ScZr [Cmcm]
functional: r²SCAN
quadrupole coupling size (Zr): 24.4 MHz
highest NQR line (Zr): 6.73 MHz

UCa2Rb2Se6 [C2/m]
functional: r2SCAN+rVV10
quadrupole coupling size (Ca): 0.651 MHz
highest NQR line (Ca): 0.139 MHz
field gradient Vzz (U): 2.63 ×10²¹ V/m²
field gradient's asymmetry (U): 0.29

AlZn2Cu8 [Immm]
functional: r²SCAN
quadrupole coupling size (Al): 2.45 MHz
highest NQR line (Al): 0.709 MHz

USrBa2O6 [R-3]
functional: r²SCAN
quadrupole coupling size (Sr): 31.8 MHz
highest NQR line (Sr): 5.30 MHz
field gradient Vzz (U): 9.09 ×10²¹ V/m²
field gradient's asymmetry (U): 0.00
field gradient Vzz (O): -0.96 ×10²¹ V/m²
field gradient's asymmetry (O): 0.75

Pt2MgBa2 [Ibam]
functional: r²SCAN
quadrupole coupling size (Mg): 6.90 MHz
highest NQR line (Mg): 2.05 MHz

CaCuZnGa2 [I-4m2]
functional: r²SCAN
quadrupole coupling size (Cu): 0.751 MHz
highest NQR line (Cu): 0.375 MHz
field gradient Vzz (Zn): -0.33 ×10²¹ V/m²
field gradient's asymmetry (Zn): 0.00
quadrupole coupling size (Zn): 0.961 MHz
highest NQR line (Zn): 0.288 MHz

FeOCl-type zirconium nitride chloride
functional: r2SCAN+rVV10
quadrupole coupling size (N): 0.273 MHz
highest NQR line (N): 0.225 MHz
field gradient Vzz (Cl): -3.94 ×10²¹ V/m²
field gradient's asymmetry (Cl): 0.79
quadrupole coupling size (Cl): 7.78 MHz
highest NQR line (Cl): 4.28 MHz

VTiMg30O32 [P4/mmm]
functional: r2SCAN+U
quadrupole coupling size (V): 1.67 MHz
highest NQR line (V): 0.358 MHz

BiPdMg2 [Pmma]
functional: r²SCAN
quadrupole coupling size (Bi): 359 MHz
highest NQR line (Bi): 55.0 MHz

MgBaS2 [P21/c]
functional: r2SCAN+rVV10
quadrupole coupling size (Mg): 4.93 MHz
highest NQR line (Mg): 1.40 MHz

Cu2Gd2O2TeS [P4mm]
functional: r²SCAN
quadrupole coupling size (O): 0.434 MHz
highest NQR line (O): 0.117 MHz
field gradient Vzz (Te): 16.8 ×10²¹ V/m²
field gradient's asymmetry (Te): 0.00
field gradient Vzz (S): -3.20 ×10²¹ V/m²
field gradient's asymmetry (S): 0.00

Ti2ZnC [R-3m]
functional: r²SCAN
quadrupole coupling size (Zn): 25.2 MHz
highest NQR line (Zn): 7.56 MHz
field gradient Vzz (C): 0.19 ×10²¹ V/m²
field gradient's asymmetry (C): 0.00